First-principles data

1. BiMgKBr6 (space group P312, trigonal): GGA-PBEsol min. optical phonon freq. at Γ (imag. as negative) 24.87 cm-1, direction-averaged optical dielectric constant 3.604, directionally averaged long-wavelength refractive index 1.898, birefringence (ne − no) -0.190
2. In6K (space group Pm-3m, cubic): N12 min. optical phonon freq. at Γ (imag. as negative) -34.81 cm-1
3. ordered Mg0.25Cd0.5Hg0.25Se (space group Amm2, orthorhombic): r²SCAN min. optical phonon freq. at Γ (imag. as negative) 21.99 cm-1
4. B2 CoSi, -2.25% biaxial strain in the (001) plane: r²SCAN min. optical phonon freq. at Γ (imag. as negative) 291.7 cm-1
5. ordered HgSe0.75Te0.25 (space group Pmm2, orthorhombic): GGA-PBEsol min. optical phonon freq. at Γ (imag. as negative) 17.19 cm-1
6. La2O3 (space group R-3c): r²SCAN min. optical phonon freq. at Γ (imag. as negative) 111.2 cm-1, κl,avg (300 K) 5.412 W/m-K, κL (⊥ c, 300 K) 5.787 W/m-K, lattice thermal conductivity in the c direction at 300 K 4.662 W/m-K, average κL at 300 K (isotopically pure) 5.412 W/m-K
7. AlB4N5 (space group I-4m2, tetragonal), -1% uniaxial strain along [110]: GGA-PBEsol min. optical phonon freq. at Γ (imag. as negative) 240.5 cm-1, κl,avg (300 K) 253.9 W/m-K, κL (⊥ c, 300 K) 313.3 W/m-K, average κL at 300 K (isotopically pure) 294.5 W/m-K
8. tetradymite-type Sb2SeTe2, at 1 GPa: PBEsol+D3(BJ)-ATM min. optical phonon freq. at Γ (imag. as negative) 55.39 cm-1
9. ordered Sn0.75Ge0.25O2 (space group P-4m2, tetragonal), at 2.5 GPa: GGA-PBEsol min. optical phonon freq. at Γ (imag. as negative) 50.13 cm-1, direction-averaged optical dielectric constant 4.199, directionally averaged long-wavelength refractive index 2.049, birefringence (ne − no) 0.012
10. In4RbI5 (space group I4/m, tetragonal), +2.25% biaxial strain in the (001) plane, other dimensions held: r²SCAN min. optical phonon freq. at Γ (imag. as negative) 12.52 cm-1
11. Zn2BeS3 (space group Imm2, orthorhombic): GGA-PBEsol min. optical phonon freq. at Γ (imag. as negative) 91.40 cm-1, direction-averaged optical dielectric constant 5.871, κl,avg (300 K) 21.74 W/m-K, average κL at 300 K (isotopically pure) 23.25 W/m-K, directionally averaged long-wavelength refractive index 2.423
12. Fe2LaSiP (space group I4mm, tetragonal): r²SCAN min. optical phonon freq. at Γ (imag. as negative) 141.7 cm-1
13. MoSTe (space group Cm), -3% uniaxial strain along [010]: r2SCAN+D3(BJ) min. optical phonon freq. at Γ (imag. as negative) 81.40 cm-1
14. Ca2Au2PSb (space group P3m1), at 3 GPa: r²SCAN min. optical phonon freq. at Γ (imag. as negative) 56.72 cm-1
15. Sn4CO (space group P2/m, monoclinic): HSE06 min. optical phonon freq. at Γ (imag. as negative) -193.0 cm-1
16. Ga3BP4 (space group R3m, rhombohedral): PET-OMat-S (machine-learned potential) min. optical phonon freq. at Γ (imag. as negative) 67.82 cm-1, κl,avg (300 K) 19.17 W/m-K, κL (⊥ c, 300 K) 19.35 W/m-K, lattice thermal conductivity in the c direction at 300 K 18.83 W/m-K, average κL at 300 K (isotopically pure) 19.87 W/m-K
17. HfYN2 (space group R-3m, rhombohedral): r²SCAN min. optical phonon freq. at Γ (imag. as negative) 138.2 cm-1
18. CsRbOsO2F4 (space group Cm), +3% biaxial strain in the (001) plane, other dimensions held: r²SCAN min. optical phonon freq. at Γ (imag. as negative) 43.20 cm-1, direction-averaged optical dielectric constant 2.469, directionally averaged long-wavelength refractive index 1.571
19. Ag2La2O5 (space group C2/m, monoclinic), -4.5% biaxial strain in the (100) plane: GGA-PBEsol min. optical phonon freq. at Γ (imag. as negative) 62.81 cm-1
20. Mg2Si (space group Fm-3m), -1% biaxial strain in the (111) plane: N12 min. optical phonon freq. at Γ (imag. as negative) 281.2 cm-1
21. Al3RuMn2 (space group P4/mmm, tetragonal): MACE-MPA-0 (machine-learned potential) min. optical phonon freq. at Γ (imag. as negative) 121.1 cm-1
22. RhTiZr (space group P4/nmm, tetragonal): HSE06 min. optical phonon freq. at Γ (imag. as negative) 93.80 cm-1
23. RuTa5 (space group Cmmm, orthorhombic): HSE06 min. optical phonon freq. at Γ (imag. as negative) 105.7 cm-1
24. C5N4 (space group R3c, rhombohedral), at 2 GPa: rVV10 min. optical phonon freq. at Γ (imag. as negative) 75.96 cm-1